{"formula": "ZnSeO4", "sg": "I41/a", "case": "+1.5% uniaxial strain along [100], other dimensions held", "xc": "r2SCAN+D3(BJ)", "avg. NN distance rNN [angstrom]": 1.721, "shortest Zn–neighbor distance in the first coordination shell [angstrom]": 2.012, "maximum first-shell Zn–neighbour separation r_max [angstrom]": 2.022}
{"formula": "beta-trilithium nitride", "case": "+1.5% [11-20]/[1-100] shear strain", "xc": "HSE06", "avg. NN distance rNN [angstrom]": 2.032, "shortest N–neighbor distance in the first coordination shell [angstrom]": 2.015, "maximum first-shell N–neighbour separation r_max [angstrom]": 2.321}